Computed values

## Ca4GeN4 (#14), nickel-on-germanium substitution
r2SCAN with HSE06 band edges results
(0/-1) acceptor level above the valence band: 1.61 eV
(0/-1) acceptor level below the conduction band: 0.85 eV

## cadmium selenide (#160)
r2SCAN+rVV10 results
hole effective mass in the ab plane: 0.96 m₀
m_h* along c: 1.2 m₀
lab value: CdSe (P63mc): hole mass = 1.1 m_e (along c); CdSe (wurtzite, P63mc): hole mass = 0.45 m_e (in the basal plane, A valence band)

## RbTiO(PO4) (Pna21), interstitial Rb, in the growth that favours it most
r2SCAN with HSE06 band edges results
remark: further charges may be stable
formation energy for E_F in the middle of the band gap: -0.38 eV

## RuRhCo (I4mm)
HISS results
electronic density of states near the Fermi level (within about 0.2 eV): 0.526 states/eV per atom
spin polarisation in the vicinity of the Fermi level: 32.57 %

## Mo2C(010) deposited on Ta2O5(110)
r2SCAN+rVV10 with HSE06 band edges results
remark: this method failed a lab check: a barrier's change between two metals on one substrate
Schottky barrier Φ_n: 0.84 eV
Schottky barrier Φ_p: 3.85 eV

## BaPO3 (#225)
AM05 results
m_h* (harmonic average over directions): 0.817 m₀

## interface between Ag(001) and Zr-terminated Zr2SnC(0001)
r2SCAN+rVV10 results
work of separation W_sep: 3.26 J m-2
work of adhesion (lesser of the work of separation and twice the metal surface energy): 2.59 J m-2
contact angle: 0 degrees
equilibrium interfacial distance d_0: 2.41 angstrom

## GeSi5 (#119), -3% uniaxial strain along [110], other dimensions held
r2SCAN results
average distance from each atom to its closest neighbor: 2.341 angstrom
minimum distance from Ge to its nearest neighbors: 2.367 angstrom
distance from Ge to its farthest first-shell neighbor: 2.367 angstrom